DFT results

CaAg$_{3}$Zn$_{2}$ (Cmmm) by optB88-vdW -> volume of the unit cell (Z = 2) 230.1 Å³
HfZrN2O (I4mm) by PBEsol+U -> volume of the unit cell 172.8 Å³, number of formula units Z 2, volume per atom 17.28 Å³
TlBiSe$_{2}$ (R-3m) by r2SCAN -> cell volume (hexagonal axes, 12 atoms) 360.5 Å³
Cd2Sn2PAs3 (C2) by HSE06 -> unit cell volume 440.6 Å³, number of atoms in the cell 16, volume per atom 27.54 Å³
TlCrSnCl$_{6}$ (P312) by r2SCAN+U+rVV10 -> unit cell volume (Z = 1) 263.5 Å³
monoclinic NaCo2F6 (C2/m) by r2SCAN+U -> unit cell volume (18 atoms) 227.5 Å³
TiVO4 (I-4m2) by SevenNet-0 (machine-learned potential) -> cell volume V 139.1 Å³, number of atoms in the cell 12
TiSi$_{2}$O$_{6}$ (C2) by PBEsol -> cell volume V (Z = 2) 265.6 Å³, volume per atom 14.75 Å³
Si7C (P-43m) by r2SCAN -> unit cell volume (Z = 1) 138.1 Å³
K$_{2}$SnBr$_{6}$ (I4/m) by r2SCAN -> volume of the unit cell (18 atoms) 598.0 Å³
cubic CsO$_{4}$Cl by r2SCAN-L -> cell volume V 479.2 Å³, number of formula units Z 4
VNiGa (I4mm) by MACE-MPA-0 (machine-learned potential) -> unit-cell volume 76.39 Å³, number of atoms in the cell 6, volume per atom 12.73 Å³
Sb$_{2}$BiPTe$_{2}$Se$_{4}$ (Cm) by r2SCAN+D3(BJ) -> cell volume 578.1 Å³, number of atoms in the cell 20
B4C (C2) by r2SCAN+rVV10 -> unit cell volume 432.6 Å³, number of atoms in the cell 60
TaPCl (Cm) by r2SCAN+D3(BJ) -> unit cell volume (18 atoms) 340.0 Å³
Mg$_{3}$MoO$_{6}$ (R-3) by r2SCAN+U -> unit cell volume (hexagonal axes, Z = 6) 649.2 Å³